First-principles data

Task: estimate the r2SCAN+rVV10 with HSE06 band edges result for the In(101)–HfSiO4(101) interface.
Answer: electron barrier 2.91 eV

Task: estimate the r2SCAN with HSE06 band edges result for MoSi2 on O-terminated diamond(111) (remark: this method failed its lab check).
Answer: electron barrier 2.63 eV and hole barrier 2.67 eV

Task: estimate the r2SCAN+rVV10 with HSE06 band edges result for Pt(111) (Fm-3m)/Ba5Ta4O15(0001) (P-3m1), lattice match 2 (remark: this method failed a lab check: a barrier's change between two metals on one substrate).
Answer: electron barrier 2.73 eV and hole barrier 1.62 eV

Task: estimate the r2SCAN with HSE06 band edges result for Ba on GaAs(110) (remark: this method failed a lab check: a barrier's change between two contacts on one III–V crystal; this method failed a lab check: a barrier's change between two nitrides or other such compounds on Si or Ge).
Answer: electron barrier 0.64 eV and hole barrier 0.58 eV
In the lab, Ba on GaAs shows a Schottky barrier for electrons of 0.94 eV (single crystal, (110) face, n-type, clean surface, C/V).

Task: estimate the r2SCAN+rVV10 with HSE06 band edges result for Pnma CoB(001) on P-3m1 Ba5Nb4O15(0001) (remark: this method failed a lab check: a barrier's change between two metals on one substrate).
Answer: electron barrier 0.22 eV and hole barrier 3.88 eV

Q: What does r2SCAN+rVV10 with HSE06 band edges give for Nb5N6(0001) (P6_3/mcm)/WSe2(0001) (P6_3/mmc) (remark: this method failed a lab check: a barrier's change between two metals on one substrate)?
A: The electron barrier is 0.49 eV and the hole barrier is 0.93 eV.

Task: estimate the r2SCAN+rVV10 with HSE06 band edges result for Al(110) (Fm-3m)/In2Se3(10-10) (P6_1) (remark: this method failed a lab check: a barrier's change between two metals on one substrate).
Answer: electron barrier 0.330 eV and hole barrier 1.53 eV

Task: estimate the r2SCAN+rVV10 with HSE06 band edges result for W(111) (Im-3m)/Cr2O3(0001) (R-3c) (remark: this method failed a lab check: a barrier's change between two metals on one substrate).
Answer: electron barrier 1.75 eV and hole barrier 2.80 eV

Q: What does r2SCAN+rVV10 with HSE06 band edges give for Pt2Si(100) (I4/mmm)/TaON(111) (P2_1/c) (remark: this method failed a lab check: a barrier's change between two metals on one substrate)?
A: The electron barrier is 0.477 eV and the hole barrier is 2.60 eV.

Q: What does r2SCAN+rVV10 with HSE06 band edges give for the Ni(111)–YF3(010) interface?
A: The electron barrier is 3.92 eV.

Task: estimate the r2SCAN+rVV10 with HSE06 band edges result for CuMnAs(100) (P4/nmm)/SiB3(110) (Imma) (remark: this method failed a lab check: a barrier's change between two metals on one substrate).
Answer: electron barrier 1.15 eV and hole barrier 1.04 eV

Q: What does r2SCAN with hybrid band edges give for Ga0.7Hf0.3O1.65/GaN (remark: a learned potential made the glass; this method failed a lab check: barrier for electrons)?
A: The electron barrier is 0.80 eV.

Q: What does r2SCAN+rVV10 with HSE06 band edges give for P21/m MoTe2(001) on I41/amd YVO4(100) (remark: this method failed a lab check: a barrier's change between two metals on one substrate)?
A: The electron barrier is 0.877 eV and the hole barrier is 3.58 eV.